MgLi2SiTe4 (space group I-42m, #121) by r2SCAN-L → cell volume (Z = 2) 479.4 Å³
AlGeTe3 (space group P-31m, #162) by DFT (LDA) → cell volume 286.9 Å³, number of atoms in the cell 10, volume per atom 28.69 Å³